Computed values

La6NSe3S2 [No. 12] by r2SCAN+rVV10 → bare intraband plasma frequency ħω_p 2.93 eV, smallest principal Drude plasma energy ħω_p 2.29 eV, lowest plasmon excitation energy 2.10 eV, photon-energy span of the clear window above the plasmon 0.00 eV, −ε1/ε2 at 633 nm 0.53, solar absorptance of an opaque sample 49 %
Ti2WSn [No. 123] by r²SCAN → bare intraband plasma frequency ħω_p 2.97 eV, smallest principal Drude plasma energy ħω_p 2.74 eV, lowest plasmon excitation energy 18.01 eV, solar absorptance of an opaque sample 44 %, fraction of daylight transmitted by a 10-nm-thick film 18 %, spectral extent of optical hyperbolicity 0.00 eV
Sc2Rh5B2P [P4/mbm] by r²SCAN → bare intraband plasma frequency ħω_p 3.69 eV, smallest principal Drude plasma energy ħω_p 2.08 eV, lowest plasmon excitation energy 16.23 eV, solar absorptance of an opaque sample 47 %, fraction of daylight transmitted by a 10-nm-thick film 22 %, spectral extent of optical hyperbolicity 0.00 eV
MnCoAl2 [No. 123] by r²SCAN → bare intraband plasma frequency ħω_p 4.74 eV, smallest principal Drude plasma energy ħω_p 4.11 eV, lowest plasmon excitation energy 4.00 eV, photon-energy span of the clear window above the plasmon 0.00 eV, solar absorptance of an opaque sample 46 %, fraction of daylight transmitted by a 10-nm-thick film 32 %
SrPt2AlSn [No. 129] by r²SCAN → bare intraband plasma frequency ħω_p 4.80 eV, smallest principal Drude plasma energy ħω_p 3.40 eV, lowest plasmon excitation energy 12.83 eV, −ε1/ε2 at 633 nm 0.96, solar absorptance of an opaque sample 34 %, fraction of daylight transmitted by a 10-nm-thick film 44 %
GdZnIn [No. 194] by r²SCAN → bare intraband plasma frequency ħω_p 4.25 eV, smallest principal Drude plasma energy ħω_p 3.52 eV, lowest plasmon excitation energy 12.87 eV, solar absorptance of an opaque sample 47 %, fraction of daylight transmitted by a 10-nm-thick film 27 %, spectral extent of optical hyperbolicity 0.07 eV
YAgZnGa2 [No. 119] by r²SCAN → bare intraband plasma frequency ħω_p 5.90 eV, smallest principal Drude plasma energy ħω_p 5.39 eV, lowest plasmon excitation energy 13.34 eV, −ε1/ε2 at 633 nm 0.16, solar absorptance of an opaque sample 40 %, fraction of daylight transmitted by a 10-nm-thick film 31 %
Sr2NiPtIn4 [Amm2] by r²SCAN → bare intraband plasma frequency ħω_p 3.89 eV, smallest principal Drude plasma energy ħω_p 3.28 eV, lowest plasmon excitation energy 11.31 eV, −ε1/ε2 at 633 nm 0.04, solar absorptance of an opaque sample 41 %, fraction of daylight transmitted by a 10-nm-thick film 28 %
HfTaCu2Si4 [P4mm] by r²SCAN → bare intraband plasma frequency ħω_p 3.30 eV, smallest principal Drude plasma energy ħω_p 1.72 eV, lowest plasmon excitation energy 19.29 eV, solar absorptance of an opaque sample 45 %, fraction of daylight transmitted by a 10-nm-thick film 18 %, spectral extent of optical hyperbolicity 0.09 eV
MoSi2-type Ti2Zn [I4/mmm] by r²SCAN → bare intraband plasma frequency ħω_p 3.85 eV, smallest principal Drude plasma energy ħω_p 3.46 eV, lowest plasmon excitation energy 15.86 eV, solar absorptance of an opaque sample 44 %, fraction of daylight transmitted by a 10-nm-thick film 19 %, spectral extent of optical hyperbolicity 0.00 eV
Ti4Pd5Zn [P4/mmm] by r²SCAN → bare intraband plasma frequency ħω_p 4.19 eV, smallest principal Drude plasma energy ħω_p 3.92 eV, lowest plasmon excitation energy 11.31 eV, −ε1/ε2 at 633 nm 0.32, solar absorptance of an opaque sample 38 %, fraction of daylight transmitted by a 10-nm-thick film 29 %
Zr2Ru5InB2 [No. 127] by r²SCAN → bare intraband plasma frequency ħω_p 3.31 eV, smallest principal Drude plasma energy ħω_p 2.60 eV, lowest plasmon excitation energy 14.05 eV, solar absorptance of an opaque sample 48 %, fraction of daylight transmitted by a 10-nm-thick film 22 %, spectral extent of optical hyperbolicity 0.00 eV
Ca3Ir2As4 [C2/m] by r²SCAN → bare intraband plasma frequency ħω_p 2.86 eV, smallest principal Drude plasma energy ħω_p 1.32 eV, lowest plasmon excitation energy 16.96 eV, solar absorptance of an opaque sample 52 %, fraction of daylight transmitted by a 10-nm-thick film 41 %, spectral extent of optical hyperbolicity 0.00 eV
Pd4CuTe [No. 63] by r²SCAN → bare intraband plasma frequency ħω_p 3.44 eV, smallest principal Drude plasma energy ħω_p 3.09 eV, −ε1/ε2 at 633 nm 0.33, solar absorptance of an opaque sample 37 %, fraction of daylight transmitted by a 10-nm-thick film 24 %, spectral extent of optical hyperbolicity 0.00 eV
BaNiZn [No. 62] by r²SCAN → bare intraband plasma frequency ħω_p 2.46 eV, smallest principal Drude plasma energy ħω_p 1.82 eV, lowest plasmon excitation energy 6.93 eV, −ε1/ε2 at 633 nm 0.30, solar absorptance of an opaque sample 45 %, fraction of daylight transmitted by a 10-nm-thick film 38 %
TmAlSi [No. 63] by r²SCAN → bare intraband plasma frequency ħω_p 4.46 eV, smallest principal Drude plasma energy ħω_p 3.30 eV, lowest plasmon excitation energy 15.97 eV, solar absorptance of an opaque sample 45 %, fraction of daylight transmitted by a 10-nm-thick film 21 %, spectral extent of optical hyperbolicity 0.00 eV